La5Ru2Te2 (Cmce) was studied in r2SCAN+rVV10, where its ΔE_hull equals 63 meV per atom, its E_coh equals 5.31 eV per atom, its total DOS at the Fermi energy equals 0.80 per eV per atom, its Sommerfeld parameter γ from the bare DOS at E_F equals 16.92 mJ/(mol K²), its density ρ equals 7.29 g/cc and its heat of formation with spin-orbit effects included equals -0.909 eV per atom.

Within r2SCAN+rVV10, AuSn3Te2 (I4/mmm) is found to have a ΔE_hull of 77 meV per atom, an E_coh of 3.36 eV per atom, a total DOS at the Fermi energy of 0.35 per eV per atom, a Sommerfeld parameter γ from the bare DOS at E_F of 5.04 mJ/(mol K²), a density ρ of 8.00 g/cc and a heat of formation with spin-orbit effects included of -0.148 eV per atom.

Within r2SCAN+U, MnRhIrO6 (P-31c) is found to have a ΔE_hull of 153 meV per atom, a total DOS at the Fermi energy of 0.34 per eV per atom, a Sommerfeld parameter γ from the bare DOS at E_F of 7.11 mJ/(mol K²), a density ρ of 7.76 g/cc and a heat of formation with spin-orbit effects included of -1.189 eV per atom.

Ti6AgIn5 (Cmmm) was studied in r2SCAN, where its ΔE_hull equals 0.0 meV per atom, its E_coh equals 3.83 eV per atom, its total DOS at the Fermi energy equals 0.27 per eV per atom, its Sommerfeld parameter γ from the bare DOS at E_F equals 7.7 mJ/(mol K²) and its density ρ equals 7.07 g/cc.

La5Ir2Ag (I4/mcm) was studied in r2SCAN, where its ΔE_hull equals 14 meV per atom, its E_coh equals 5.17 eV per atom, its total DOS at the Fermi energy equals 1.03 per eV per atom, its Sommerfeld parameter γ from the bare DOS at E_F equals 19.44 mJ/(mol K²), its density ρ equals 8.52 g/cc and its heat of formation with spin-orbit effects included equals -0.566 eV per atom.

ScRh2Ge (I4/mmm) was studied in r2SCAN, where its ΔE_hull equals 19 meV per atom, its E_coh equals 5.61 eV per atom, its total DOS at the Fermi energy equals 0.25 per eV per atom, its Sommerfeld parameter γ from the bare DOS at E_F equals 2.36 mJ/(mol K²) and its density ρ equals 9.03 g/cc.

HfAuIn2 (P4/mmm) was studied in r2SCAN, where its ΔE_hull equals 92 meV per atom, its E_coh equals 3.96 eV per atom, its total DOS at the Fermi energy equals 0.37 per eV per atom, its Sommerfeld parameter γ from the bare DOS at E_F equals 3.52 mJ/(mol K²), its density ρ equals 12.39 g/cc and its heat of formation with spin-orbit effects included equals -0.320 eV per atom.

MnRh8Pt2 (C2/m) was studied in r2SCAN, where its ΔE_hull equals 65 meV per atom, its E_coh equals 5.38 eV per atom, its total DOS at the Fermi energy equals 1.26 per eV per atom, its Sommerfeld parameter γ from the bare DOS at E_F equals 32.8 mJ/(mol K²), its density ρ equals 13.68 g/cc and its heat of formation with spin-orbit effects included equals -0.101 eV per atom.

BaCaIr2Si2 (P4mm) was studied in r2SCAN+rVV10, where its ΔE_hull equals 30 meV per atom, its E_coh equals 5.69 eV per atom, its total DOS at the Fermi energy equals 0.46 per eV per atom, its Sommerfeld parameter γ from the bare DOS at E_F equals 6.54 mJ/(mol K²), its density ρ equals 7.28 g/cc and its heat of formation with spin-orbit effects included equals -0.798 eV per atom.

La5RhSi2 (Pnma) was studied in r2SCAN, where its ΔE_hull equals 0.0 meV per atom, its E_coh equals 5.01 eV per atom, its total DOS at the Fermi energy equals 0.63 per eV per atom, its Sommerfeld parameter γ from the bare DOS at E_F equals 11.84 mJ/(mol K²) and its density ρ equals 6.14 g/cc.

LaNi2ZnAl4 (Immm) was studied in r2SCAN, where its ΔE_hull equals 34 meV per atom, its E_coh equals 4.21 eV per atom, its total DOS at the Fermi energy equals 0.36 per eV per atom, its Sommerfeld parameter γ from the bare DOS at E_F equals 6.72 mJ/(mol K²) and its density ρ equals 5.29 g/cc.

Within r2SCAN, Pd4CuAgAu2 (P4/mmm) is found to have a ΔE_hull of 21 meV per atom, an E_coh of 3.84 eV per atom, a total DOS at the Fermi energy of 0.49 per eV per atom, a Sommerfeld parameter γ from the bare DOS at E_F of 9.20 mJ/(mol K²), a density ρ of 13.32 g/cc and a heat of formation with spin-orbit effects included of -0.096 eV per atom.

Within r2SCAN, Ho2Au2In (P4/mbm) (remark: 4f levels left out) is found to have a ΔE_hull of 0.0 meV per atom, a total DOS at the Fermi energy of 0.58 per eV per atom, a Sommerfeld parameter γ from the bare DOS at E_F of 6.90 mJ/(mol K²), a density ρ of 12.18 g/cc and a heat of formation with spin-orbit effects included of -0.940 eV per atom.

Within r2SCAN, TaP4 (C2/c) is found to have a ΔE_hull of 75 meV per atom, an E_coh of 4.68 eV per atom, a total DOS at the Fermi energy of 0.34 per eV per atom, a Sommerfeld parameter γ from the bare DOS at E_F of 3.95 mJ/(mol K²), a density ρ of 5.86 g/cc and a heat of formation with spin-orbit effects included of -0.375 eV per atom.

Within r2SCAN+rVV10, CuInSn2Se5 (Cmc21) is found to have a ΔE_hull of 109 meV per atom, an E_coh of 3.41 eV per atom, a total DOS at the Fermi energy of 0.38 per eV per atom, a Sommerfeld parameter γ from the bare DOS at E_F of 8.10 mJ/(mol K²), a density ρ of 5.87 g/cc and a heat of formation with spin-orbit effects included of -0.381 eV per atom.

La3Ni2Sn4 (C2/m) was studied in r2SCAN, where its ΔE_hull equals 32 meV per atom, its E_coh equals 4.50 eV per atom, its total DOS at the Fermi energy equals 0.55 per eV per atom, its Sommerfeld parameter γ from the bare DOS at E_F equals 11.70 mJ/(mol K²), its density ρ equals 7.07 g/cc and its heat of formation with spin-orbit effects included equals -0.711 eV per atom.

YMn2AlC (Cmcm) was studied in r2SCAN, where its ΔE_hull equals 75 meV per atom, its E_coh equals 4.63 eV per atom, its total DOS at the Fermi energy equals 0.32 per eV per atom, its Sommerfeld parameter γ from the bare DOS at E_F equals 3.80 mJ/(mol K²) and its density ρ equals 5.15 g/cc.

Within r2SCAN, Ti4BN2 (Cmcm) is found to have a ΔE_hull of 26 meV per atom, an E_coh of 6.37 eV per atom, a total DOS at the Fermi energy of 0.36 per eV per atom, a Sommerfeld parameter γ from the bare DOS at E_F of 5.88 mJ/(mol K²) and a density ρ of 4.98 g/cc.

Within r2SCAN, CrMnRuSn (F-43m) is found to have a ΔE_hull of 0.0 meV per atom, an E_coh of 4.22 eV per atom, a total DOS at the Fermi energy of 0.39 per eV per atom, a Sommerfeld parameter γ from the bare DOS at E_F of 3.72 mJ/(mol K²), a density ρ of 8.80 g/cc and a heat of formation with spin-orbit effects included of -0.153 eV per atom.

SrCd11 (I41/amd) was studied in r2SCAN, where its ΔE_hull equals 0.0 meV per atom, its E_coh equals 1.30 eV per atom, its total DOS at the Fermi energy equals 0.22 per eV per atom, its Sommerfeld parameter γ from the bare DOS at E_F equals 6.2 mJ/(mol K²) and its density ρ equals 7.94 g/cc. In experiments on it, the density is 7.91 g/cm³ (BaCd11 type, X-ray density, X-ray powder diffraction).

Ca2Cu2Al3 (C2/m) was studied in r2SCAN, where its ΔE_hull equals 16 meV per atom, its E_coh equals 3.56 eV per atom, its total DOS at the Fermi energy equals 0.40 per eV per atom, its Sommerfeld parameter γ from the bare DOS at E_F equals 6.65 mJ/(mol K²) and its density ρ equals 3.49 g/cc.

Ca5Ag2Sb (I4/mcm) was studied in r2SCAN, where its ΔE_hull equals 35 meV per atom, its E_coh equals 2.87 eV per atom, its total DOS at the Fermi energy equals 0.49 per eV per atom, its Sommerfeld parameter γ from the bare DOS at E_F equals 9.20 mJ/(mol K²), its density ρ equals 3.75 g/cc and its heat of formation with spin-orbit effects included equals -0.535 eV per atom.

Within r2SCAN, Rh3InAl2 (P4/mmm) is found to have a ΔE_hull of 12 meV per atom, an E_coh of 5.25 eV per atom, a total DOS at the Fermi energy of 0.28 per eV per atom, a Sommerfeld parameter γ from the bare DOS at E_F of 4.02 mJ/(mol K²) and a density ρ of 9.23 g/cc.

Within r2SCAN, CaIn2Sn6 (C2/m) is found to have a ΔE_hull of 142 meV per atom, an E_coh of 2.99 eV per atom, a total DOS at the Fermi energy of 0.44 per eV per atom, a Sommerfeld parameter γ from the bare DOS at E_F of 9.27 mJ/(mol K²), a density ρ of 6.61 g/cc and a heat of formation with spin-orbit effects included of -0.056 eV per atom.

Pd4Cu5Au (P4/mmm) was studied in r2SCAN, where its ΔE_hull equals 14 meV per atom, its E_coh equals 4.05 eV per atom, its total DOS at the Fermi energy equals 0.28 per eV per atom, its Sommerfeld parameter γ from the bare DOS at E_F equals 6.6 mJ/(mol K²), its density ρ equals 11.6 g/cc and its heat of formation with spin-orbit effects included equals -0.127 eV per atom.

Within r2SCAN, LuOsPO (P4/nmm) is found to have a ΔE_hull of 64 meV per atom, an E_coh of 6.66 eV per atom, a total DOS at the Fermi energy of 0.18 per eV per atom, a Sommerfeld parameter γ from the bare DOS at E_F of 1.76 mJ/(mol K²), a density ρ of 11.36 g/cc and a heat of formation with spin-orbit effects included of -1.977 eV per atom.

Within r2SCAN, BaCuGe2 (Cmcm) is found to have a ΔE_hull of 53 meV per atom, an E_coh of 3.84 eV per atom, a total DOS at the Fermi energy of 0.42 per eV per atom, a Sommerfeld parameter γ from the bare DOS at E_F of 4.00 mJ/(mol K²) and a density ρ of 6.33 g/cc.

Within r2SCAN, GeV2O6 (P-1) is found to have a ΔE_hull of 73 meV per atom, an E_coh of 5.66 eV per atom, a total DOS at the Fermi energy of 0.05 per eV per atom, a Sommerfeld parameter γ from the bare DOS at E_F of 1.08 mJ/(mol K²) and a density ρ of 4.85 g/cc.

La2RuAgN (P4/mmm) was studied in r2SCAN, where its ΔE_hull equals 60 meV per atom, its E_coh equals 5.05 eV per atom, its total DOS at the Fermi energy equals 0.38 per eV per atom, its Sommerfeld parameter γ from the bare DOS at E_F equals 4.50 mJ/(mol K²) and its density ρ equals 7.72 g/cc.

Within r2SCAN, SmAuGe (P63mc) (remark: 4f levels left out) is found to have a ΔE_hull of 0.0 meV per atom, a total DOS at the Fermi energy of 0.21 per eV per atom, a Sommerfeld parameter γ from the bare DOS at E_F of 1.53 mJ/(mol K²), a density ρ of 10.62 g/cc and a heat of formation with spin-orbit effects included of -0.938 eV per atom.

MgPt3Zn2 (Cmmm) was studied in r2SCAN, where its ΔE_hull equals 2 meV per atom, its E_coh equals 4.35 eV per atom, its total DOS at the Fermi energy equals 0.22 per eV per atom, its Sommerfeld parameter γ from the bare DOS at E_F equals 3.06 mJ/(mol K²), its density ρ equals 14.08 g/cc and its heat of formation with spin-orbit effects included equals -0.695 eV per atom.

Sr3CaRh (C2/m) was studied in r2SCAN, where its ΔE_hull equals 28 meV per atom, its E_coh equals 2.76 eV per atom, its total DOS at the Fermi energy equals 0.58 per eV per atom, its Sommerfeld parameter γ from the bare DOS at E_F equals 6.80 mJ/(mol K²) and its density ρ equals 3.36 g/cc.